Q: What does GGA-PBE give for tetragonal Ta₃NbAl₄ [I4/mmm]?
A: The cell volume is 269.0 Å³, the number of formula units Z is 2 and the volume per atom is 16.81 Å³.